We ran PET-OMat-S (machine-learned potential) on Sc4PdCu2Ga (space group R-3m) and found that its cell volume (hexagonal axes, Z = 3) is 430.9 Å³.

When Sr₂Pt₇AlP₃ (space group I4̄m2) is calculated with r2SCAN, the unit cell volume (Z = 2) is 451.4 Å³.

When vacancy-ordered double perovskite rubidium hexabromotellurate (space group Fm3̄m) is calculated with SCAN, the unit cell volume (36 atoms) is 1262 Å³ and the volume per atom is 35.06 Å³.

We ran r2SCAN on NaLiN₆ (space group P2/m) and found that its unit cell volume is 97.16 Å³ and its number of formula units Z is 1.

We ran PBEsol on Hf₅Ru₆Sn (space group Immm) and found that its conventional cell volume (24 atoms) is 394.9 Å³ and its volume per atom is 16.45 Å³.

We ran PBEsol on CaLaZn4 (space group Imm2) and found that its conventional cell volume is 249.1 Å³, its number of formula units Z is 2 and its volume per atom is 20.76 Å³.

We ran r2SCAN on Zr₄Tl₂C₂N (space group P3̄m1) and found that its unit cell volume is 150.7 Å³ and its number of formula units Z is 1.

We ran PET-MAD-S 1.6 (machine-learned potential) on SnSi₇ (space group P4̄3m) and found that its unit-cell volume is 174.4 Å³ and its number of atoms in the cell is 8.

When Bi4O2(SO4)S3 (space group C2) is calculated with r2SCAN+rVV10, the unit cell volume (28 atoms) is 482.4 Å³.

We ran RPBE on hexagonal-diamond germanium (space group P6₃/mmc) and found that its conventional cell volume (4 atoms) is 99.20 Å³.

We ran SevenNet-l3i5 (machine-learned potential) on Mg₈SnSi₃O₁₆ (space group Pm) and found that its unit cell volume is 311.6 Å³ and its number of atoms in the cell is 28.

We ran r2SCAN on Mn₂Ni₄GaAl (space group P4/mmm) and found that its unit cell volume is 95.84 Å³, its number of formula units Z is 1 and its volume per atom is 11.98 Å³.

When Ti₃PdAu (space group I4mm) is calculated with r2SCAN, the volume of the conventional unit cell is 166.5 Å³ and the number of atoms in the cell is 10.

We ran BEEF-vdW on Pd₂AgZn (space group Fm3̄m) and found that its volume of the unit cell (Z = 4) is 256.4 Å³ and its volume per atom is 16.02 Å³.

When ZrIr₃B₄ (space group P6₃/m) is calculated with r2SCAN, the unit cell volume (16 atoms) is 175.7 Å³.

When TiWCo₃Al₃ (space group R3̄m) is calculated with PBEsol, the cell volume V (hexagonal axes) is 308.6 Å³ and the number of atoms in the cell is 24.

We ran r2SCAN on Ti3ZnN2 (space group P63/mmc) and found that its unit cell volume is 142.9 Å³, its number of formula units Z is 2 and its volume per atom is 11.91 Å³.

When Ti₄V₂C₃ (space group P31m) is calculated with SevenNet-l3i5 (machine-learned potential), the unit cell volume (9 atoms) is 111.9 Å³.

When Cr₂In (space group I4/mmm) is calculated with SevenNet-l3i5 (machine-learned potential), the unit cell volume is 86.98 Å³, the number of atoms in the cell is 6 and the volume per atom is 14.50 Å³.

When Al (space group Ia-3d) is calculated with LDA, the cell volume (16 atoms) is 361.3 Å³.

When SrPd₂Si₂ (space group I4/mmm) is calculated with r2SCAN, the cell volume V (10 atoms) is 185.2 Å³ and the volume per atom is 18.52 Å³.

When CsTlNiF₆ (space group Imma) is calculated with r2SCAN+U, the volume of the unit cell is 634.7 Å³, the number of atoms in the cell is 36 and the volume per atom is 17.63 Å³.

We ran PBE on Cd₃HgS₂Se₂ (space group Cm) and found that its unit cell volume is 450.5 Å³, its number of atoms in the cell is 16 and its volume per atom is 28.15 Å³.

When LiRhF6 (space group R-3) is calculated with r2SCAN, the unit cell volume (hexagonal axes) is 287.8 Å³ and the number of atoms in the cell is 24.